First-principles data

NiRuSbO6 in P-421m by r²SCAN+U => cell volume (18 atoms) 194.8 Å³
SnO2 (tin dioxide) in C2221 by r²SCAN => cell volume 545.2 Å³, number of formula units Z 8, volume per atom 22.71 Å³
InGa3AsSb3 in Cm by HISS+SOC => cell volume 370.3 Å³, number of formula units Z 2
CsOH·3H2O in P21/c by r²SCAN+rVV10 => cell volume 488.2 Å³, number of formula units Z 4
K2CrO4 (potassium chromate) in Pnma by revPBE+D3 => cell volume 483.8 Å³, number of atoms in the cell 28, volume per atom 17.28 Å³
RhVO4 (rhodium vanadate) in I41md by r²SCAN+U => cell volume 243.1 Å³, number of formula units Z 4
Sc3Al in P63/mmc by r²SCAN => cell volume 174.5 Å³, number of atoms in the cell 8
Sc3GeSe2 in Immm by r²SCAN => cell volume 247.9 Å³, number of atoms in the cell 12
VMnFeGa in F-43m by SevenNet-0 (machine-learned potential) => cell volume (Z = 4) 191.0 Å³, volume per atom 11.94 Å³
Ca5Pb9MnSi9O33 in P-6 by r²SCAN+U => cell volume (57 atoms) 850.4 Å³
SnSiO4 in I41/amd by GGA-PBE => cell volume 264.2 Å³, number of formula units Z 4
orthorhombic tungsten ditelluride by HSE => cell volume (12 atoms) 343.9 Å³
LaSi3 in Pmmn by GGA-PBEsol => cell volume (Z = 2) 151.9 Å³
Fe5Pt4Co in P4/mmm by GGA-PBEsol => cell volume 129.4 Å³, number of formula units Z 1
Sr2Ca2Sb2S in I4/mmm by HSE => cell volume 462.3 Å³, number of formula units Z 2
Hf2Zr3Al in Amm2 by rMS-RPBEl => cell volume (12 atoms) 259.9 Å³
FePt2Ni in P4/mmm by EAM (force field) => cell volume (Z = 1) 50.90 Å³
fluorite-type platinum dialuminide in Fm-3m by GGA-PBE => cell volume 210.0 Å³, number of formula units Z 4, volume per atom 17.50 Å³
CuZnF4 in C2/c by r²SCAN+U => cell volume 271.7 Å³, number of formula units Z 4, volume per atom 11.32 Å³
CdSb (cadmium antimonide) in Pbca by AM05 => cell volume (Z = 8) 458.1 Å³, volume per atom 28.63 Å³
Bi3WO7 in P1 by r²SCAN+U => cell volume 327.4 Å³, number of formula units Z 2, volume per atom 14.88 Å³
RuTiCN in P3m1 by GGA-PBEsol => cell volume 77.88 Å³, number of formula units Z 2
γ-nickel by DFT-LDA => cell volume 40.11 Å³, number of atoms in the cell 4
Hf2MoFe in Fm-3m by GGA-PBEsol => cell volume (16 atoms) 260.7 Å³, volume per atom 16.29 Å³
Cu2AlBS4 in I-4 by r²SCAN => cell volume (Z = 2) 258.9 Å³
ZnLa2P2Te in P-6m2 by GGA-PBE => cell volume (6 atoms) 201.9 Å³
Sc3Ni2Zn in P4/mmm by HSE => cell volume (Z = 1) 100.2 Å³
Ti4HfC4 in I4/m by r²SCAN => cell volume (18 atoms) 212.4 Å³
LiNiGaF6 in P42nm by r²SCAN => cell volume (18 atoms) 189.5 Å³
Fe3Ni4Ga in Fmmm by r²SCAN => cell volume 365.4 Å³, number of formula units Z 4
V2GaB in R3m by r²SCAN => cell volume (hexagonal axes) 148.6 Å³, number of atoms in the cell 12
Y2I2Cl in C2/m by r²SCAN+rVV10 => cell volume (Z = 4) 681.4 Å³